Simulation summary

HSE06 run on Hg2TaOF5 (No. 1) finished: calculated band-gap energy = 4.22 eV
PBE run on ZrI2Cl2 (No. 10) finished: V/N = 42.2 Å³/atom
PBE run on Ru2RhPt (P4mm) finished: in-plane ρλ product = 3.940 10⁻¹⁶ Ω m², (ρλ)_c = 6.872 10⁻¹⁶ Ω m²
a learned potential, Reuss's bound at 300 K, on a structure that the potential relaxed and DFT didn't run on Pd3Cd4Ga (No. 140) finished: MLIP-predicted bulk modulus (Reuss average) at 300 K = 100.4 GPa
PET-OMAD-S (machine-learned potential) run on omeiite (OsAs2) (Pnnm) (remark: without LO-TO splitting) finished: highest-frequency Γ mode without LO–TO splitting = 313 cm-1
HSE06+D3 run on TiSCl (Pmmn) finished: V/N = 20.0 Å³/atom
rev-vdW-DF2 run on ordered Hf0.5Zr0.5O2 (No. 59), (100)-oriented surface, 7.1 Å slab finished: calculated band-gap energy = 3.49 eV
r²SCAN run on cesium tellurite (No. 164) finished: V/N = 26.8 Å³/atom
PBEsol on HSE06 bands + spin-orbit coupling run on ordered In0.5Ga0.5N (No. 115) finished: μ_h,ab (300 K) = 128.3 cm²/(V s), μ_h along c at 300 K = 105.7 cm²/(V s), 300 K mobility of holes in the loading direction = 105.7 cm²/(V s), average hole mobility perpendicular to the stress at 300 K = 128.3 cm²/(V s)
r²SCAN+U+rVV10 run on Mn4NCl5 (C222) finished: ΔH_f = -1.23 eV per atom
RPBE run on B2 CaCd finished: density of states N(E) averaged over approximately E_F ± 0.2 eV = 0.708 states/eV per atom, average Fermi velocity = 6.839 10⁵ m/s, ħω_p (directional average) = 6.025 eV, ρ × λ (directional average) = 11.06 10⁻¹⁶ Ω m²
r²SCAN run on CaMgIn6 (No. 225) finished: integrated solar absorptance A_sol of an optically flat surface = 13 %, LSPR quality factor −ε′/ε″ (λ = 633 nm) = 2.54, reflectivity at 633 nm = 89 %, visible light transmission (VLT) at 10 nm film thickness = 20 %, absolute reflectance anisotropy between polarizations at 633 nm = 0 points